First-principles data

We ran r²SCAN+rVV10 on Fr2LaInCl6 (No. 225) and found that its Fr-site V_zz is 0.00 ×10²¹ V/m², its La-site V_zz is 0.00 ×10²¹ V/m², its In-site V_zz is 0.00 ×10²¹ V/m², its Cl-site V_zz is 1.96 ×10²¹ V/m², its η of the EFG at Cl is 0.00 and its absolute value of the nuclear quadrupole coupling constant of chlorine is 3.88 MHz.